Computed values

## Zr6FeRh5 [Cmmm]
r2SCAN results
unit cell volume: 420.2 Å³
number of formula units Z: 2